Simulation summary

We ran LDA on cubic MgHfRuAu (F4̄3m) and found that its atomic volume is 16.2 A^3/atom. We ran r²SCAN on orthorhombic Sc₃GaO₆ (Cmc2₁) (at 300 K) and found that its κ_lat (a axis) is 4.6 W m⁻¹ K⁻¹, its lattice thermal conductivity along the b axis is 3.3 W m⁻¹ K⁻¹ and its lattice thermal conductivity along the c axis is 5.6 W m⁻¹ K⁻¹. When conduction electrons in rock-salt thulium phosphide is calculated with r²SCAN+SOC (remark: The undoped crystal's own electrons and holes change the coefficient by 10 μV/K or more up to 10²⁰ per cm³ at 300 K, up to 10²¹ at 600 K and up to 10²¹ at 900 K, and the second set's often at heavier doping and lower temperature too. Those values hang on the overlap, and on giving electrons and holes the same relaxation time. r2SCAN can close a real gap. In the DFT code and without spin-orbit coupling, HSE06 gives these bands no gap), the S (300 K, doping 1e+18 cm⁻³) is -5 uV/K, the S (300 K, doping 1e+19 cm⁻³) is -5 uV/K, the S (300 K, doping 1e+20 cm⁻³) is -6 uV/K and the S (300 K, doping 1e+21 cm⁻³) is -13 uV/K. We ran r²SCAN on the (001) surface of Cr5B3 (I4/mcm) (ending in 2 Cr over CrB2) and found that its workfunction is 4.29 eV. Experiment gives Cr5B3 (I4/mcm) a work function of 2.72 eV (extrapolated to 0 K from linear high-temperature dependence). When orthorhombic Ti₃Nb (Pmmn) is calculated with r²SCAN, the ε″ (interband, 0.5 eV) is 67, the ε″ (interband, 0.75 eV) is 46, the ε″ (interband, 1 eV) is 40, the ε″ (interband, 1.25 eV) is 32, the ε″ (interband, 1.5 eV) is 30 and the ε″ (interband, 2 eV) is 28. We ran HSE on the F–vacancy complex (Fᵢ–V_Ca) in fluorite calcium fluoride (remark: the host may rearrange around v_Ca–F_i(+2); the host may rearrange around v_Ca–F_i(+1)) and found that its charge-state transition level (2+/+) referenced to the VBM is 0.57 eV and its charge-state transition level (2+/+) under the CBM is 8.88 eV. We ran r²SCAN on hexagonal ScHf (P6̄m2) and found that its computed band gap with SOC is 0.00 eV. When hexagonal Cs₃UCl₈ (P6₃mc) is calculated with r²SCAN+U, the Cs-site Vzz is -5.65 ×10²¹ V/m², the asymmetry parameter of the electric field gradient at Cs is 0.04, the size of the Cs NMR quadrupolar coupling CQ is 0.468 MHz and the highest Cs NQR frequency is 0.100 MHz. When trigonal Bi₂In₂Se₅ (P3̄m1) is calculated with r²SCAN+rVV10, the atomic volume is 29.4 A^3/atom. When tetragonal CaRh₄In₈ (I4/mmm) is calculated with r²SCAN, the shear modulus is 46.3 GPa, the Young's modulus E is 122 GPa, the Poisson's ratio (μ) is 0.31, the D_calc is 8.86 g/cm^3, the hydrostatic bulk modulus is 109 GPa and the AU is 0.19. We ran r²SCAN+U+rVV10 on triclinic CsMnGe₂Br₈ (P1̄) and found that its effective mass of electrons is 2.10 m0. When monoclinic Pd₂Pt₂Sn (C2/m) is calculated with r²SCAN, the N(EF) is 0.54 per eV per atom. When triclinic K₄MgP₁₄ (P1̄) is calculated with r²SCAN, the D_calc is 1.96 g/cm^3, the E_compound − E_competing phases is 20 meV atom⁻¹ and the cohesive energy of the solid is 3.22 eV/atom. We ran B3PW91 on rhombohedral In₂SnI₆ (R3) and found that its computed band gap Eg is 2.69 eV. When vacancy-ordered double perovskite Rb2PtBr6 (Fm-3m) is calculated with r²SCAN+rVV10, the Rb-site Vzz is 0.00 ×10²¹ V/m², the Pt-site Vzz is 0.00 ×10²¹ V/m², the Br-site Vzz is 56.0 ×10²¹ V/m², the asymmetry parameter of the electric field gradient at Br is 0.00, the size of the Br NMR quadrupolar coupling CQ is 418 MHz and the highest Br NQR frequency is 209 MHz. We ran r²SCAN with HSE06 band edges on Ca-site Li (Li_Ca) in tetragonal Ca₂ZnN₂ (I4/mmm) (in the growth that favours it most) and found that its ΔHf (EF = E_VBM + Eg/2) is 1.63 eV.